Calculations on Ca_Y in Al₇YN₈ (space group Cm) with the study of a defect (r²SCAN, along one configuration coordinate) yield a width of the defect's emission band at half its height, at 300 K of 0.57 eV and a defect's Huang-Rhys factor of 10.1.
With the study of a defect (r²SCAN, along one configuration coordinate), we obtain for Ca_In in ordered In₀.₂₅Al₀.₇₅P (space group P4̄3m) a width of the defect's emission band at half its height, at 300 K of 0.29 eV and a defect's Huang-Rhys factor of 7.4.